compound  space group  theory  result
PdS  #194  SCAN  cell volume V (Z = 2) 64.94 Å³
InGaAlN$_{3}$  #156  GGA-PBEsol  unit cell volume (6 atoms) 74.26 Å³
Ce$_{2}$AlGe$_{6}$  #12  r²SCAN  unit cell volume (Z = 4) 766.8 Å³
MgHgTe$_{2}$  #160  r²SCAN  conventional cell volume (hexagonal axes) 415.3 Å³; number of formula units Z 3
GaAl$_{6}$As$_{5}$Sb$_{2}$  #160  revPBE+D3(BJ)  unit cell volume (hexagonal axes, 42 atoms) 1008 Å³
La2Se3  C2/m  PET-OMAD-S (machine-learned potential)  volume of the conventional unit cell 680.5 Å³; number of formula units Z 4
In$_{2}$GaAs$_{3}$  #119  r²SCAN  cell volume V 318.3 Å³; number of atoms in the cell 12
MgSe  #160  r²SCAN  unit cell volume (hexagonal axes, 24 atoms) 628.4 Å³; volume per atom 26.18 Å³
Ca2BiPdO6  P21/c  r²SCAN  unit cell volume 255.4 Å³; number of atoms in the cell 20; volume per atom 12.77 Å³
Ti3Nb3Ge2Si  P-62m  rSCAN  volume of the conventional unit cell (9 atoms) 146.5 Å³
TiWN  #109  r²SCAN+SOC  cell volume V (12 atoms) 142.7 Å³
Mg$_{31}$NiO$_{32}$  #166  r²SCAN+U  volume of the unit cell (hexagonal axes) 1784 Å³; number of atoms in the cell 192; volume per atom 9.290 Å³
TaNbO$_{2}$Cl$_{4}$  #2  r²SCAN+rVV10  unit-cell volume 319.0 Å³; number of atoms in the cell 16
RbCoAlCl$_{6}$  #5  r²SCAN+U+rVV10  cell volume (18 atoms) 483.1 Å³
Mn$_{6}$InGa$_{3}$Al$_{2}$  #8  r²SCAN  volume of the unit cell (24 atoms) 342.7 Å³; volume per atom 14.28 Å³
CsKCuPO4  P212121  r²SCAN  cell volume 546.2 Å³; number of atoms in the cell 32; volume per atom 17.07 Å³
LiAlSnS$_{4}$  #82  r²SCAN+rVV10  volume of the unit cell 319.2 Å³; number of formula units Z 2
cubic NaClO$_{3}$  -  MACE-MPA-0 (a learned potential that was trained on PBE), at its own relaxed structure and not DFT's  unit cell volume 300.8 Å³; number of atoms in the cell 20
IrAl$_{2}$  #123  GGA-PBEsol  unit-cell volume 50.54 Å³; number of formula units Z 1
Zn$_{2}$Mg$_{2}$SeTe$_{3}$  #160  MS1  unit cell volume (hexagonal axes) 706.9 Å³; number of formula units Z 3
HfNbTi$_{2}$Si$_{4}$  #47  GGA-PBEsol  volume of the conventional unit cell (Z = 1) 122.2 Å³; volume per atom 15.28 Å³
HfPtPdZn  #119  GGA-PBEsol  unit cell volume (8 atoms) 124.6 Å³; volume per atom 15.57 Å³
RaCd$_{2}$P$_{2}$  #164  GGA-PBEsol  unit cell volume (Z = 1) 128.5 Å³; volume per atom 25.70 Å³
VNi$_{2}$Sn$_{2}$  #14  r²SCAN  unit cell volume 323.2 Å³; number of atoms in the cell 20